Calculated properties

Crystal  Symmetry  Functional  Result
defect chalcopyrite cadmium gallium telluride  -  HSE06+D3  cell volume (Z = 2) 427.1 Å³
gadolinium dicarbide  C2/m, No. 12  DFT (PBEsol)  cell volume 158.3 Å³; number of formula units Z 4; volume per atom 13.19 Å³
InSn<sub>4</sub>  Ccce, No. 68  DFT (LDA)  cell volume (Z = 4) 536.3 Å³
LaTh<sub>3</sub>S<sub>4</sub>  Cmmm, No. 65  DFT (r2SCAN)  cell volume 381.9 Å³; number of atoms in the cell 16
YZr5C2N  P3m1  rev-vdW-DF2  cell volume (Z = 1) 156.2 Å³
KU<sub>2</sub>Te<sub>6</sub>  Immm, No. 71  DFT (r2SCAN)  cell volume 630.7 Å³; number of atoms in the cell 18
lanthanum copper oxytelluride  P4/nmm, No. 129  DFT (r2SCAN)  cell volume (Z = 2) 163.4 Å³
Cs<sub>3</sub>BaMg<sub>2</sub>H<sub>9</sub>  P-3m1, No. 164  DFT (r2SCAN)  cell volume (Z = 1) 272.1 Å³
ZrNi<sub>2</sub>Ge<sub>3</sub>  I4/mmm, No. 139  DFT (r2SCAN)  cell volume 366.7 Å³; number of formula units Z 4; volume per atom 15.28 Å³
Ba3Lu4O9  R3  r2SCAN0  cell volume (hexagonal axes, 48 atoms) 770.4 Å³
SnMgO2  P21/m  SevenNet-l3i5+D3(BJ) (machine-learned potential)  cell volume (8 atoms) 128.6 Å³
ZrMnCoSi  F-43m, No. 216  HISS  cell volume 204.7 Å³; number of atoms in the cell 16; volume per atom 12.79 Å³
BaZrO<sub>2</sub>  R3m, No. 160  DFT (PBE)  cell volume (hexagonal axes, Z = 3) 250.7 Å³
B1 yttrium monotelluride  -  PET-MAD-S 1.6 (machine-learned potential)  cell volume 233.0 Å³; number of atoms in the cell 8
YbNiIn<sub>2</sub>  Cmcm, No. 63  DFT (r2SCAN)  cell volume (16 atoms) 331.5 Å³; volume per atom 20.72 Å³
RuGe  Pm-3m, No. 221  TM  cell volume (Z = 1) 27.05 Å³
TlCaTeBr  R3m, No. 160  r2SCAN+rVV10  cell volume (hexagonal axes, 12 atoms) 412.1 Å³
CsCl-type ScAu  -  DFT (r2SCAN)  cell volume (Z = 1) 38.76 Å³
Ba2PH  P4/nmm  DFT (PBEsol)  cell volume (8 atoms) 210.1 Å³
Sc4Y3Te  Cmmm  DFT (r2SCAN)  cell volume 477.3 Å³; number of atoms in the cell 16; volume per atom 29.83 Å³
Ta<sub>3</sub>W  P4/mmm, No. 123  DFT (PBEsol)  cell volume (Z = 1) 68.28 Å³
TaNbMoP<sub>3</sub>  P-6, No. 174  DFT (PBE)  cell volume (Z = 1) 92.96 Å³
MgZnO<sub>2</sub>  Pna2<sub>1</sub>, No. 33  MACE-MPA-0 (machine-learned potential)  cell volume 195.7 Å³; number of formula units Z 4; volume per atom 12.23 Å³
mercury(II) cyanamide  I-42d, No. 122  DFT (r2SCAN)  cell volume (32 atoms) 510.3 Å³; volume per atom 15.95 Å³